Calculated properties

With r²SCAN, we obtain for CePaVO6 (space group No. 163) a conventional cell volume of 254.7 Å³ and a number of atoms in the cell of 18.

With r2SCAN+rVV10, we obtain for I-copper tungsten sulfide a conventional cell volume of 294.3 Å³ and a number of formula units Z of 2.

Calculations on LuAl2Ga6 (space group No. 191) with GGA-PBEsol yield a conventional cell volume of 158.6 Å³ and a number of formula units Z of 1.

Calculations on TmScPt6B2 (space group No. 99) with GGA-PBE yield a conventional cell volume of 155.5 Å³ and a number of atoms in the cell of 10.

With GGA-PBEsol, we obtain for ordered Mg0.75Zn0.25O (space group No. 65) a conventional cell volume (16 atoms) of 151.1 Å³.

With GGA-PBEsol, we obtain for Cs2SnBr3ClI2 (space group Fmm2) a conventional cell volume of 1345 Å³ and a number of atoms in the cell of 36.

With GGA-PBE, we obtain for Sn3Ge3Si4 (space group No. 8) a conventional cell volume of 518.9 Å³ and a number of formula units Z of 2.

With HSE, we obtain for molybdenum trichloride oxide (space group No. 113) a conventional cell volume (Z = 4) of 565.4 Å³ and a volume per atom of 28.27 Å³.

Calculations on RbGaCrO4 (space group Imm2) with PBE+U yield a conventional cell volume (Z = 4) of 506.5 Å³.

Calculations on TaWN2 (space group P-3m1) with r²SCAN yield a conventional cell volume (Z = 3) of 125.3 Å³.

With DFT-LDA, we obtain for Zn2SnSiN4 (space group I-4) a conventional cell volume of 182.3 Å³, a number of formula units Z of 2 and a volume per atom of 11.39 Å³.

Calculations on purple plague (AuAl2) (space group Fm-3m) with LAK yield a conventional cell volume of 220.2 Å³ and a number of formula units Z of 4.